Calculated properties

With r2SCAN meta-GGA, we obtain for orthorhombic AcPt2Pb in No. 51 an energy width ΔE of the hyperbolic window of 0.00 eV and an average interband ε₂ between 800 and 2500 nm of 32.
With r2SCAN meta-GGA, we obtain for tetragonal MnNi2Al3 (103) in No. 123 (outermost layer MnNi2Al3, subsurface MnNi2Al3) a change in distance of the outermost Al atoms from the slab midplane on relaxation of 0.09 Å, a change in distance of the outermost Ni atoms from the slab midplane on relaxation of -0.11 Å and a change in distance of the outermost Mn atoms from the slab midplane on relaxation of 0.05 Å.
With HSE06 hybrid DFT, we obtain for monoclinic Tl2CeCu2S4 in No. 12 a calculated band gap of 1.50 eV.
Calculations on tetragonal La5ZnAl4 in No. 123 with r2SCAN meta-GGA yield a plasma frequency ωp of 3.04 eV, an RMS Fermi velocity of 3.93 ×10⁵ m/s, a product of electrical resistivity ρ and carrier mean free path λ of 25.9 ×10⁻¹⁶ Ω m², a lowest free-carrier plasma energy of 2.85 eV, a maximum plasma frequency of 3.12 eV and a resistivity × MFP along the best axis of 23.6 ×10⁻¹⁶ Ω m².
Calculations on fct CoPt (+4.5% biaxial strain parallel to (001)) with PBEsol+DMFT yield a maximum dynamically screened moment of a d shell in the paramagnetic state of 1.527 Bohr magnetons, a maximum equal-time d-shell moment of 1.889 Bohr magnetons and a mass enhancement m*/m of 3.826.
With r2SCAN meta-GGA, we obtain for α-SrGe(PO4)2 a √⟨u²⟩ per Cartesian component for Sr at 0 K of 0.043 Å, a √⟨u²⟩ per Cartesian component for Ge at 0 K of 0.034 Å, a √⟨u²⟩ per Cartesian component for P at 0 K of 0.038 Å and a √⟨u²⟩ per Cartesian component for O at 0 K of 0.056 Å.
Calculations on monoclinic C4H8CdCl2N8 in No. 14 with r2SCAN+rVV10 shifted to the HSE06 gap yield a threshold energy for direct absorption of 1 per micrometer of 5.63 eV, a calculated blueshift of the absorption onset from the bandgap of 0.37 eV, a threshold energy for direct absorption of 10 per micrometer of 5.79 eV, a direct contribution to the absorption coefficient at 589 nm of 0.00 per μm and an ideal solar cell efficiency for a 0.5 μm thick absorber with direct absorption only of 0.0 %.
Calculations on BaPdO3 in P63mc with r2SCAN + spin-orbit coupling yield a σ/τ (undoped, 900 K) of 0.00013 ×10¹⁸ per Ω m s.
Calculations on monoclinic ordered Sr0.25Ca0.75HfO3 in No. 6 with r2SCAN meta-GGA yield an E_form of -3.65 eV per atom.
With r2SCAN meta-GGA, we obtain for rhombohedral Pd6PtGe2 in No. 166 an atomic volume of 15.4 A^3/atom.
With r2SCAN+rVV10, we obtain for monoclinic C10H14ClNO3 in No. 4 a bulk modulus B0 of 13 GPa.
Calculations on rhombohedral NiAuF6 in No. 148 with r2SCAN+U yield a bulk modulus B0 of 40 GPa.
Calculations on cubic Ba2HoReO6 in No. 225 with r2SCAN meta-GGA yield a total magnetization excluding 4f moments of 0.00 μB per formula unit.
Calculations on C16H9NO6 in Pc with r2SCAN+rVV10 yield an electron mass 4° off the [101] direction of 3.5 m0, a me* (22° from [100]) of 5.7 m0 and an electron effective mass along b of 16 m0.
Calculations on orthorhombic Ba2ZnP2 in No. 72 (evaluated at temperature T = 600 K) with r2SCAN+rVV10 yield a lattice component of thermal conductivity (κl) of 1.1 W/m-K, an isotopically pure κph of 1.1 W/m-K, a κL at 100 nm grain size of 0.90 W/m-K, a thermal diffusivity α (lattice only) of 0.77 mm²/s, a volumetric specific heat at constant volume of 1.45 MJ/(m³ K) and an anharmonic linewidth/frequency (heat-capacity-weighted, %) of 5.8.
With HSE06 + spin-orbit coupling, we obtain for electrons in Ba2MgSi2O7 in P-421m a maximum power factor divided by relaxation time at 300 K of 2.8 ×10¹⁰ W/(m K² s), a maximum power factor divided by relaxation time at 600 K of 7.8 ×10¹⁰ W/(m K² s) and a maximum power factor divided by relaxation time at 900 K of 14 ×10¹⁰ W/(m K² s).
Calculations on YAg3Sc2Te6 in C2/m with r2SCAN+rVV10 yield an EFG tensor eigenvalue Vzz for Y of 0.77 ×10²¹ V/m², a ηQ(Y) of 0.36, an EFG tensor eigenvalue Vzz for Sc of -0.35 ×10²¹ V/m², a ηQ(Sc) of 0.25, an absolute value of eQV_zz/h at the scandium nucleus of 1.84 MHz and a highest NQR transition frequency for Sc of 0.392 MHz.
Calculations on the HfO2/crystalline AlRe interface, interfacial oxygen 2 nm⁻² with r2SCAN meta-GGA (remark: a learned potential made the glass; this method failed its lab check) yield an effective work function (EWF) of 3.894 eV.
Calculations on monoclinic AgCuSe2 in No. 12 with r2SCAN+rVV10 yield an E_form of -0.14 eV per atom.
With r2SCAN meta-GGA, we obtain for tetragonal YRh2B2C in No. 139 an EFG tensor eigenvalue Vzz for Y of -0.22 ×10²¹ V/m², a ηQ(Y) of 0.00, an EFG tensor eigenvalue Vzz for Rh of 12.5 ×10²¹ V/m², a ηQ(Rh) of 0.00, an EFG tensor eigenvalue Vzz for B of -1.47 ×10²¹ V/m² and a ηQ(B) of 0.00.
With HSEsol, we obtain for LaSb3Te7Se2 in C2221 a calculated band gap of 1.16 eV.
With PBEsol+DMFT, we obtain for orthorhombic YTi2Ir2 in No. 69 a maximum dynamically screened moment of a d shell in the paramagnetic state of 0.124 Bohr magnetons, a maximum equal-time d-shell moment of 1.584 Bohr magnetons and a mass enhancement m*/m of 1.088.
With r2SCAN meta-GGA, we obtain for chalcopyrite ZnSiAs2 a largest linear electro-optic coefficient of 2.94 pm/V, a max. electro-optic FOM (n³r) of 108 pm/V and a maximum n³r/ε with ε along the applied field of 8.50 pm/V.
With HSE06 with spin-orbit coupling where it matters, at 300 K, we obtain for tetragonal AgIn2AsS2 in No. 119 a HSE06 hole DOS mass of 0.68 m0.
With DFT (PBEsol), we obtain for the neutral point defect V(Ga) in trigonal BaMgZn2Ga2 in No. 164 (supercell of 24 atoms) a near-Fermi-level density of states (DOS, window half-width ≈ 0.4 eV) of 0.452 states/eV per atom.
Calculations on orthorhombic CrAmS3 in No. 62 with HSE06 hybrid DFT yield a calculated band gap of 0.25 eV.
Calculations on the point defect Zr(Si) in amorphous Hf16.67Si16.67O66.67 with HSE06 hybrid DFT (remark: this method failed its lab check; a learned potential made the glass) yield a std. dev. of the +1/0 charge transition level (above VBM, over sites) of 0.32 eV.
With r2SCAN meta-GGA, we obtain for cubic TiMnRu2 in No. 225 a net spin moment of 0.00 μB/atom.
When MnNiSi (Pnma) is measured, the saturation moment per atom is 0.837 μB (orthorhombic Co2P type, powder, Faraday method). With r2SCAN meta-GGA, we obtain for orthorhombic MnNiSi in No. 62 a net spin moment of 1.02 μB/atom.
With r2SCAN meta-GGA, we obtain for monoclinic Na2HgCl2Br2 in No. 5 a calculated minimum direct band gap of 2.570 eV.
Calculations on monoclinic Mg2Pt2Zn3 in No. 12 with r2SCAN meta-GGA yield a rigidity modulus of 30.1 GPa, a Young's modulus of 81.5 GPa, a ν of 0.36, a mass per unit volume of 9.14 g/cc, a bulk modulus (K) of 88.8 GPa and a Ranganathan–Ostoja-Starzewski anisotropy index of 1.2.
Calculations on tetragonal SrPd2Al2 in No. 139 with r2SCAN meta-GGA yield an imaginary dielectric function ε2 (interband only) at 0.5 eV of 52, an imaginary dielectric function ε2 (interband only) at 0.75 eV of 44, an imaginary dielectric function ε2 (interband only) at 1 eV of 42, an imaginary dielectric function ε2 (interband only) at 1.25 eV of 34, an imaginary dielectric function ε2 (interband only) at 1.5 eV of 24 and an imaginary dielectric function ε2 (interband only) at 2 eV of 7.2.